{"compound": "V2Rh3Ir3", "space_group": "Pmmm", "method": "r²SCAN", "intraband plasma frequency [eV]": 5.26, "root-mean-square Fermi velocity [×10⁵ m/s]": 5.70, "ρλ [×10⁻¹⁶ Ω m²]": 10.8, "minimum unscreened plasma frequency [eV]": 4.90, "largest principal plasma frequency [eV]": 5.46, "ρ0λ along the best axis [×10⁻¹⁶ Ω m²]": 10.2}
{"compound": "Y5RuSb2", "space_group": "Pnma", "system": "99Ru Mössbauer spectrum", "method": "r2SCAN+rVV10", "chemical isomer shift of Ru relative to ruthenium metal [mm/s]": 0.33, "Ru quadrupole coupling constant [mm/s]": 0.54, "electric field gradient Vzz at Ru [×10²¹ V/m²]": 6.95, "asymmetry parameter of the electric field gradient at Ru": 0.34}
{"compound": "LiTiPdGa", "space_group": "F-43m", "method": "r²SCAN", "shear modulus of elasticity [GPa]": 67.4, "modulus of elasticity in tension [GPa]": 172, "Poisson ratio (ν)": 0.28, "mass per unit volume [g/cm³]": 6.78, "modulus of hydrostatic compression [GPa]": 128, "Ranganathan–Ostoja-Starzewski anisotropy index": 2.2}
{"compound": "ordered Hf0.5Zr0.5In", "space_group": "Cmmm", "method": "r²SCAN", "DOS at the Fermi level [per eV per atom]": 0.55}
{"compound": "B5N3PAs", "space_group": "Imm2", "system": "under 4 GPa pressure", "method": "PET-OMat-S (machine-learned potential)", "volume [Å³ per atom]": 8.2}
{"compound": "aluminum sulfide", "space_group": "Cc", "system": "temp. 600 K", "method": "r²SCAN", "phonon thermal conductivity along the a axis [W/(m·K)]": 6.1, "phonon thermal conductivity along b [W/(m·K)]": 4.8, "κL,c [W/(m·K)]": 6.2}
{"compound": "Th4P3S", "space_group": "R-3m", "method": "r²SCAN", "lightness in the CIE L*a*b* color space": 57, "color coordinate a*": 25, "CIE b*": 10, "C* value in CIELAB color space": 26}
{"compound": "Tl3NdAc2Te6", "space_group": "C2/m", "method": "r2SCAN+rVV10", "remark": "4f levels left out", "calculated minimum direct energy gap [eV]": 1.97, "bandgap calculated with spin–orbit coupling (SOC) [eV]": 1.12, "calculated min. direct gap (incl. SOC) [eV]": 1.74}
{"compound": "Ba2CaF8", "space_group": "Cm", "method": "r²SCAN", "volume [Å³ per atom]": 15.3}
{"compound": "MgRh2Bi", "space_group": "I4/mmm", "method": "r²SCAN", "Fermi-level DOS including spin-orbit effects [per eV per atom]": 0.27}
{"compound": "Ba3TaO6", "space_group": "C2/m", "method": "r²SCAN", "magnetic moment [Bohr magnetons per atom]": 0.10}
{"compound": "rock-salt hafnium carbide", "system": "ε_biax = +2% in the (111) plane", "method": "HISS+SOC", "remark": "without LO-TO splitting", "highest Γ-point phonon frequency [cm⁻¹]": 390}
{"compound": "Sr2Rh4Ga3Sn", "space_group": "P-4m2", "method": "r²SCAN", "ε2 at 3 eV excluding the intraband (Drude) term": 7.8, "ε2 at 5 eV excluding the intraband (Drude) term": 3.8}
{"compound": "Al (111)–B-ended TaB2 (0001) interface", "method": "r2SCAN+rVV10", "work of separation W_sep [J/m²]": 2.39, "work of adhesion (capped at twice the metal surface energy) [J/m²]": 2.06, "wetting angle [deg]": 0, "equilibrium interface separation deq [Å]": 2.05}
{"compound": "(001)-oriented FrVTe2 surface", "space_group": "C2/c", "system": "11.3 Å thick layer", "method": "HISS", "magnetic moment [Bohr magnetons per atom]": 0.50}
{"compound": "amorphous Ga0.7Hf0.3O1.65 deposited on Si3Ge", "method": "r2SCAN with hybrid band edges", "remark": "a learned potential made the glass; this method failed its lab check", "conduction band discontinuity (insulator relative to the semiconductor) [eV]": 0.221, "valence band discontinuity (barrier for holes) [eV]": 4.148}